## orthorhombic InGa₂As₃ (space group Imm2)
rev-vdW-DF2 results
unit cell volume (Z = 2): 308.1 Å³

## 1T-PtSSe
PBE+D3(BJ) results
unit cell volume (Z = 1): 55.13 Å³
volume per atom: 18.38 Å³

## cuprite (cuprous oxide)
PBE+U results
unit cell volume (6 atoms): 83.15 Å³

## tetragonal K₃TaO₈ (space group I4̄2m)
DFT-PBEsol results
unit cell volume (24 atoms): 359.7 Å³

## orthorhombic ordered Hf₃.₅Zr₀.₅CN (space group Pmm2)
DFT-PBEsol results
unit cell volume (12 atoms): 186.9 Å³

## orthorhombic KSbClF₃ (space group Pbca)
DFT-r2SCAN results
unit cell volume (Z = 8): 950.4 Å³
volume per atom: 19.80 Å³

## tetragonal FeCoAl₃ (space group P4mm)
DFT-r2SCAN results
unit cell volume: 123.2 Å³
number of atoms in the cell: 10
volume per atom: 12.32 Å³

## tetragonal Cs₂Ag₂TiS₄ (space group P4₂/mcm)
LAK results
unit cell volume (Z = 2): 530.1 Å³

## monoclinic PdCd₂ (space group C2/m)
MACE-MPA-0 (machine-learned potential) results
unit cell volume (12 atoms): 225.4 Å³

## tetragonal Ni₆Zn₂N (space group P4/mmm)
r2SCAN-L results
unit cell volume: 97.70 Å³
number of formula units Z: 1
volume per atom: 10.86 Å³

## Cs3CaCu4(SO4)8 (space group P1)
r2SCAN+U results
unit cell volume: 686.4 Å³
number of formula units Z: 1

## tetragonal lithium gadolinium molybdate (space group I4̄)
DFT-r2SCAN results
unit cell volume (24 atoms): 298.6 Å³